First-principles data

- Ti2RuAl (P4/mmm): PET-OMAD-S (machine-learned potential) arithmetic mean of the Voigt and Reuss shear moduli 50.32 GPa, VRH-averaged elastic modulus E 135.6 GPa, c11 180.5 GPa, c12 132.8 GPa, c13 132.3 GPa, c33 172.0 GPa
- GaBP2 (R3m): GGA-PBE (remark: doubtful) ε(0) 12
- β-indium monoselenide, freestanding sheet, 2 monolayers: r²SCAN+D3(BJ)-ATM energy of cleavage 0.2 J/m2
- SiB2O5 (#5): GGA-PBE heat of formation -2.5 eV atom⁻¹